Calculated properties

HSE predicts that BeCu2GeSe2S2 (C2) has an energy of mixing ΔE_mix (reference states: BeCu2GeS4 and BeCu2GeSe4, both in space group I-42m) of 4.285 meV atom⁻¹.